{"formula": "diamond-cubic germanium", "sg": "Fd-3m", "xc": "LDA", "cell volume [Å³]": 178.7, "number of atoms in the cell": 8, "volume per atom [Å³]": 22.34}
{"formula": "SrVAlS4", "sg": "P4/nbm", "xc": "PET-OMat-S (machine-learned potential)", "cell volume (14 atoms) [Å³]": 343.1, "volume per atom [Å³]": 24.51}
{"formula": "CsVOBrCl3", "sg": "P1", "xc": "PBEsol", "cell volume [Å³]": 196.6, "number of atoms in the cell": 7, "volume per atom [Å³]": 28.09}
{"formula": "GaAl3P3As", "sg": "P3m1", "xc": "PBEsol", "cell volume [Å³]": 167.6, "number of atoms in the cell": 8}
{"formula": "CaRhN", "sg": "P42/mmc", "xc": "SCAN+rVV10", "cell volume [Å³]": 95.37, "number of atoms in the cell": 6, "volume per atom [Å³]": 15.89}
{"formula": "CoAuSn4", "sg": "P4/mmm", "xc": "r2SCAN", "cell volume [Å³]": 133.0, "number of atoms in the cell": 6}
{"formula": "Ba2N6BrCl", "sg": "Pm", "xc": "MACE-MPA-0 (machine-learned potential)", "cell volume [Å³]": 209.8, "number of formula units Z": 1}
{"formula": "InAlS2Se", "sg": "Cmc21", "xc": "MACE-MPA-0+D3(BJ) (machine-learned potential)", "cell volume (Z = 4) [Å³]": 456.4}
{"formula": "Ti2RhNiAg2Al2", "sg": "P-4m2", "xc": "PET-OMat-S (machine-learned potential)", "cell volume [Å³]": 121.2, "number of formula units Z": 1}
{"formula": "HfNb4N5", "sg": "I4/mmm", "xc": "PET-OMAD-S (machine-learned potential)", "cell volume [Å³]": 214.5, "number of formula units Z": 2, "volume per atom [Å³]": 10.73}
{"formula": "Mg3Rh2Ga3", "sg": "Cmcm", "xc": "r2SCAN", "cell volume (Z = 4) [Å³]": 527.4, "volume per atom [Å³]": 16.48}
{"formula": "RbCaZnI5", "sg": "C2/c", "xc": "r²SCAN+rVV10", "cell volume (32 atoms) [Å³]": 1352}